With DFT-r2SCAN, we obtain for Sr3Pd7Ag2 intermetallic (space group R-3m) a unscreened plasma energy of free electrons of 3.14 eV, a least unscreened plasma energy over polarisations of 2.71 eV, a plasmonic quality −ε1/ε2 at 633 nm of 0.17, a sunlight absorbed by an opaque piece of 43 %, a daylight through a 10 nm film of 26 % and a width of hyperbolic range of 0.00 eV.

With r2SCAN+U, we obtain for SrLaMnO4 (strontium lanthanum manganese oxide) (space group I4mm) a unscreened plasma energy of free electrons of 1.77 eV, a least unscreened plasma energy over polarisations of 0.41 eV, a lowest plasmon of 12.13 eV, an interband onset of 0.42 eV, a sunlight absorbed by an opaque piece of 82 % and a daylight through a 10 nm film of 86 %.

Calculations on Ba2Sr2Pt3 intermetallic (space group C2/m) with DFT-r2SCAN yield a unscreened plasma energy of free electrons of 1.95 eV, a least unscreened plasma energy over polarisations of 1.68 eV, a lowest plasmon of 9.24 eV, a sunlight absorbed by an opaque piece of 57 %, a daylight through a 10 nm film of 44 % and a width of hyperbolic range of 0.00 eV.

With DFT-r2SCAN, we obtain for Ni2IrPt intermetallic (space group P4/mmm) a unscreened plasma energy of free electrons of 4.27 eV, a least unscreened plasma energy over polarisations of 2.73 eV, a lowest plasmon of 23.13 eV, a plasmonic quality −ε1/ε2 at 633 nm of 0.83, a sunlight absorbed by an opaque piece of 23 % and a daylight through a 10 nm film of 14 %.

With DFT-r2SCAN, we obtain for Sc8Ge3BiTe4 (space group R-3m) a unscreened plasma energy of free electrons of 2.62 eV, a least unscreened plasma energy over polarisations of 2.52 eV, a lowest plasmon of 0.59 eV, a width of clear window above plasmon of 0.06 eV, a sunlight absorbed by an opaque piece of 57 % and a daylight through a 10 nm film of 36 %.

With DFT-r2SCAN, we obtain for Sc4SnSbO (space group Cmcm) a unscreened plasma energy of free electrons of 2.51 eV, a least unscreened plasma energy over polarisations of 2.11 eV, a lowest plasmon of 15.53 eV, a sunlight absorbed by an opaque piece of 55 %, a daylight through a 10 nm film of 34 % and a width of hyperbolic range of 0.00 eV.

Calculations on Sr3Pd4Zn4 (space group Immm) with DFT-r2SCAN yield a unscreened plasma energy of free electrons of 4.21 eV, a least unscreened plasma energy over polarisations of 3.60 eV, a lowest plasmon of 6.62 eV, a plasmonic quality −ε1/ε2 at 633 nm of 0.58, a sunlight absorbed by an opaque piece of 36 % and a daylight through a 10 nm film of 36 %.

With DFT-r2SCAN, we obtain for MgCoRuSn intermetallic (space group F-43m) a unscreened plasma energy of free electrons of 4.32 eV, a lowest plasmon of 18.26 eV, a plasmonic quality −ε1/ε2 at 633 nm of 0.24, a sunlight absorbed by an opaque piece of 43 %, a daylight through a 10 nm film of 29 % and a mean interband ε2 from 800 to 2500 nm of 29.

Calculations on Ba2PtAu3Ga4 intermetallic (space group P-4m2) with DFT-r2SCAN yield a unscreened plasma energy of free electrons of 4.49 eV, a least unscreened plasma energy over polarisations of 3.20 eV, a lowest plasmon of 11.02 eV, a plasmonic quality −ε1/ε2 at 633 nm of 0.67, a sunlight absorbed by an opaque piece of 34 % and a daylight through a 10 nm film of 29 %.

Calculations on CaYAuSi3 (calcium yttrium gold silicide) (space group Fmmm) with DFT-r2SCAN yield a unscreened plasma energy of free electrons of 3.42 eV, a least unscreened plasma energy over polarisations of 3.09 eV, a lowest plasmon of 15.13 eV, a sunlight absorbed by an opaque piece of 54 %, a daylight through a 10 nm film of 22 % and a width of hyperbolic range of 0.00 eV.

Calculations on MnNi3 (space group Pmmm) with DFT-r2SCAN yield a unscreened plasma energy of free electrons of 5.86 eV, a least unscreened plasma energy over polarisations of 5.50 eV, a plasmonic quality −ε1/ε2 at 633 nm of 0.17, a sunlight absorbed by an opaque piece of 36 %, a daylight through a 10 nm film of 20 % and a width of hyperbolic range of 0.00 eV.

Calculations on Mg4CuZn2 intermetallic (space group R-3m) with DFT-r2SCAN yield a unscreened plasma energy of free electrons of 6.98 eV, a least unscreened plasma energy over polarisations of 6.49 eV, a lowest plasmon of 11.60 eV, a plasmonic quality −ε1/ε2 at 633 nm of 0.59, a sunlight absorbed by an opaque piece of 23 % and a daylight through a 10 nm film of 16 %.